Simulation summary

Task: estimate the r²SCAN+rVV10 with HSE06 band edges result for Ca-site Dy in Ba2CaAl2P4 in C2/m (remark: 4f levels left out).
Answer: (+1/0) level relative to the valence band maximum 1.00 eV and (+1/0) level's depth below the conduction band minimum 0.02 eV

Task: estimate the HSE result for a N interstitial in P4ON6 in Pnnm.
Answer: (+1/0) level relative to the valence band maximum 1.49 eV, (+1/0) level's depth below the conduction band minimum 4.53 eV, (0/-1) level relative to the valence band maximum 3.10 eV and (0/-1) level's depth below the conduction band minimum 2.92 eV

Task: estimate the HSE result for the H-Be pair (H_i–Be_Ga) in monoclinic Ga2O3.
Answer: (+1/0) level relative to the valence band maximum 0.56 eV and (+1/0) level's depth below the conduction band minimum 3.63 eV

Task: estimate the DD-RSH-CAM result for interstitial Cu in delafossite YCuO2 in R-3m.
Answer: (+1/0) level relative to the valence band maximum 3.36 eV, (+1/0) level's depth below the conduction band minimum 1.64 eV, (0/-1) level relative to the valence band maximum 4.23 eV and (0/-1) level's depth below the conduction band minimum 0.76 eV

Q: What does r²SCAN+rVV10 with HSE06 band edges give for Se-site N in La3CuSiSe7 in P63 (Wyckoff position 6c at (0.11, 0.58, 0.73)) (remark: further charges may be stable)?
A: The (0/-1) level relative to the valence band maximum is 0.50 eV and the (0/-1) level's depth below the conduction band minimum is 1.77 eV.

Task: estimate the r²SCAN result for the N-In pair (N_O–In_Sn) in tetragonal SnO.
Answer: (0/-1) level relative to the valence band maximum 0.18 eV and (-1/-2) level relative to the valence band maximum 0.35 eV

Q: What does HSE give for Ga-site Co in Ba2InGaO5 in Imma?
A: The (+1/0) level relative to the valence band maximum is 0.14 eV, the (+1/0) level's depth below the conduction band minimum is 2.77 eV, the (0/-1) level relative to the valence band maximum is 1.83 eV and the (0/-1) level's depth below the conduction band minimum is 1.08 eV.

Q: What does HSE give for Mg on Ga's site next to a vacancy of Ga in zinc-blende GaP in F-43m (remark: Mg_Ga–v_Ga can rearrange into a lower defect)?
A: The (-2/-3) level relative to the valence band maximum is 1.38 eV, the (-2/-3) level's depth below the conduction band minimum is 0.86 eV, the (-3/-4) level relative to the valence band maximum is 1.70 eV and the (-3/-4) level's depth below the conduction band minimum is 0.54 eV.

Task: estimate the r²SCAN with HSE06 band edges result for a Mg-on-vanadium antisite defect in brannerite-type MgV2O6 in C2/m.
Answer: (-2/-3) level relative to the valence band maximum 3.04 eV and (-2/-3) level's depth below the conduction band minimum 1.12 eV

Q: What does HSE give for Ti in an interstitial position in melt-quenched amorphous O66.67Hf33.33 (mean across sites) (remark: this method failed its lab check; a learned potential made the glass)?
A: The (+1/0) level relative to the valence band maximum is 4.72 eV, the (+1/0) level's depth below the conduction band minimum is 0.93 eV, the (+2/0) level relative to the valence band maximum is 4.59 eV and the (+2/0) level's depth below the conduction band minimum is 1.06 eV.

Task: estimate the DD-RSH-CAM result for H in an interstitial position in BaBi2O6 in P-31m.
Answer: (+1/-1) level relative to the valence band maximum 3.66 eV and (+1/-1) level's depth below the conduction band minimum 0.53 eV

Task: estimate the r²SCAN with HSE06 band edges result for O on S's site in Dy2OS2 in P21/c (site 4e at 0.18 0.63 0.58) (remark: 4f levels left out).
Answer: (+1/0) level relative to the valence band maximum 0.27 eV and (+1/0) level's depth below the conduction band minimum 3.27 eV

Q: What does r²SCAN+rVV10 with HSE06 band edges give for an As interstitial in Ga5As3Se3 in Pmm2 (remark: further charges may be stable)?
A: The (+1/0) level relative to the valence band maximum is 0.80 eV and the (+1/0) level's depth below the conduction band minimum is 0.67 eV.

Q: What does HSE give for P on Te's site next to a vacancy of Zn in ZnTe in F-43m (remark: P_Te–v_Zn can rearrange into a lower defect)?
A: The (-1/-2) level relative to the valence band maximum is 0.65 eV, the (-1/-2) level's depth below the conduction band minimum is 1.59 eV, the (-2/-3) level relative to the valence band maximum is 1.66 eV and the (-2/-3) level's depth below the conduction band minimum is 0.57 eV.

Q: What does r²SCAN with HSE06 band edges give for Cu vacancy in stannite Cu2HgGeS4 in I-42m?
A: The (0/-1) level relative to the valence band maximum is 0.04 eV and the (0/-1) level's depth below the conduction band minimum is 1.05 eV.

Task: estimate the DD-RSH-CAM result for Sr-site La in Sr2CaBN3 in P4/mmm.
Answer: (+1/0) level relative to the valence band maximum 2.18 eV and (+1/0) level's depth below the conduction band minimum 0.00 eV

Q: What does r²SCAN with HSE06 band edges give for interstitial H in Ca2Ge in Pnma?
A: The (+1/-1) level relative to the valence band maximum is 0.12 eV and the (+1/-1) level's depth below the conduction band minimum is 0.62 eV.

Task: estimate the HSE result for the N-N pair (N_i–N_i) in wurtzite AlN.
Answer: (-1/-2) level relative to the valence band maximum 3.46 eV and (-1/-2) level's depth below the conduction band minimum 2.14 eV

Q: What does HSE give for Ti-site Cu in melt-quenched amorphous O66.67Ti33.33 (mean across sites) (remark: this method failed its lab check; a learned potential made the glass)?
A: The (-1/-2) level relative to the valence band maximum is 1.29 eV, the (-1/-2) level's depth below the conduction band minimum is 2.95 eV, the (-2/-3) level relative to the valence band maximum is 3.59 eV and the (-2/-3) level's depth below the conduction band minimum is 0.65 eV.

Q: What does r²SCAN+rVV10 with HSE06 band edges give for Cd-site Co in sphalerite-type CdTe?
A: The (0/-1) level relative to the valence band maximum is 1.43 eV and the (0/-1) level's depth below the conduction band minimum is 0.14 eV.

Q: What does DD-RSH-CAM give for Cl on S's site in Ba2TiS4 in P21/m (site 2e at 0.63 0.25 0.95) (remark: further charges may be stable)?
A: The (+1/0) level relative to the valence band maximum is 2.46 eV and the (+1/0) level's depth below the conduction band minimum is 1.55 eV.

Task: estimate the r²SCAN with HSE06 band edges result for Rh-site vanadium in ZnRh2O4 spinel.
Answer: (+2/+1) level relative to the valence band maximum 0.37 eV, (+2/+1) level's depth below the conduction band minimum 2.54 eV, (+1/0) level relative to the valence band maximum 1.29 eV, (+1/0) level's depth below the conduction band minimum 1.61 eV and (0/-1) level relative to the valence band maximum 2.72 eV

Q: What does DD-RSH-CAM give for As-site Mo in TiAs2O7 in C2/c?
A: The (+1/0) level relative to the valence band maximum is 4.52 eV and the (+1/0) level's depth below the conduction band minimum is 1.92 eV.

Q: What does DD-RSH-CAM give for H in an interstitial position in kyanite (Al2SiO5) in P-1?
A: The (+1/-1) level relative to the valence band maximum is 6.54 eV and the (+1/-1) level's depth below the conduction band minimum is 3.45 eV.

Task: estimate the r²SCAN with HSE06 band edges result for F on O's site in La3SbO3 in C2/m (site 4i at 0.31 0 0.59).
Answer: (+1/0) level relative to the valence band maximum 0.59 eV, (+1/0) level's depth below the conduction band minimum 0.70 eV, (0/-1) level relative to the valence band maximum 0.85 eV and (0/-1) level's depth below the conduction band minimum 0.45 eV

Q: What does HSE give for Sn-site Nd in herzenbergite (SnS) (remark: further charges may be stable; 4f levels left out)?
A: The (+1/0) level relative to the valence band maximum is 1.18 eV and the (+1/0) level's depth below the conduction band minimum is 0.00 eV.

Task: estimate the HSE result for a Te-on-O antisite defect in La2O2Te in I4/mmm.
Answer: (+2/0) level relative to the valence band maximum 0.33 eV and (+2/0) level's depth below the conduction band minimum 2.45 eV

Q: What does r²SCAN with HSE06 band edges give for Ti vacancy in Y4Ti3GeO14 in R-3m?
A: The (+1/0) level relative to the valence band maximum is 1.67 eV, the (+1/0) level's depth below the conduction band minimum is 2.82 eV, the (0/-4) level relative to the valence band maximum is 1.73 eV and the (0/-4) level's depth below the conduction band minimum is 2.76 eV.

Task: estimate the r²SCAN with HSE06 band edges result for La-site Mg in ZrCuSiAs-type LaZnAsO in P4/nmm.
Answer: (0/-1) level relative to the valence band maximum 0.01 eV and (0/-1) level's depth below the conduction band minimum 1.29 eV

Q: What does r²SCAN with HSE06 band edges give for O-site N in W2O3(PO4)2 in Pnma (Wyckoff position 4c at (0.49, 0.25, 0.11)) (remark: further charges may be stable)?
A: The (+3/+2) level relative to the valence band maximum is 0.82 eV, the (+3/+2) level's depth below the conduction band minimum is 3.14 eV, the (+2/+1) level relative to the valence band maximum is 2.02 eV, the (+2/+1) level's depth below the conduction band minimum is 1.93 eV, the (+1/-1) level relative to the valence band maximum is 2.15 eV and the (+1/-1) level's depth below the conduction band minimum is 1.81 eV.

Q: What does r²SCAN with HSE06 band edges give for Ta-site W in β-TaON?
A: The (+1/0) level relative to the valence band maximum is 2.47 eV and the (+1/0) level's depth below the conduction band minimum is 0.65 eV.

Q: What does r²SCAN give for Si on Al's site in amorphous LaAlO3 (mean over sites) (remark: the same calculation in HSE06 failed its lab check; a learned potential made the glass)?
A: The (+1/0) level relative to the valence band maximum is 3.96 eV, the (0/-1) level relative to the valence band maximum is 3.55 eV and the (+1/-1) level relative to the valence band maximum is 3.76 eV.